La3Ag3Zn (C2/m)
functional: r2SCAN
plasma frequency: 2.33 eV
rms Fermi velocity: 2.51 ×10⁵ m/s
resistivity times mean free path: 24.8 ×10⁻¹⁶ Ω m²
lowest plasma frequency: 2.01 eV
highest plasma frequency: 2.75 eV
resistivity times mean free path along best axis: 19.2 ×10⁻¹⁶ Ω m²

B4Br5La4 (C2/m)
functional: r2SCAN+rVV10
plasma frequency: 1.66 eV
rms Fermi velocity: 7.17 ×10⁵ m/s
resistivity times mean free path: 136 ×10⁻¹⁶ Ω m²
lowest plasma frequency: 0.11 eV
highest plasma frequency: 2.84 eV
resistivity times mean free path along best axis: 46.8 ×10⁻¹⁶ Ω m²

MnPuRuSi2 (I-4m2)
functional: r2SCAN
plasma frequency: 2.20 eV
rms Fermi velocity: 2.22 ×10⁵ m/s
resistivity times mean free path: 25.7 ×10⁻¹⁶ Ω m²
lowest plasma frequency: 1.23 eV
highest plasma frequency: 2.55 eV
resistivity times mean free path along best axis: 19.7 ×10⁻¹⁶ Ω m²

Ca2Rh2GaSn3 (Cm)
functional: r2SCAN
plasma frequency: 4.25 eV
rms Fermi velocity: 6.12 ×10⁵ m/s
resistivity times mean free path: 17.5 ×10⁻¹⁶ Ω m²
lowest plasma frequency: 3.68 eV
highest plasma frequency: 5.15 eV
resistivity times mean free path along best axis: 12.6 ×10⁻¹⁶ Ω m²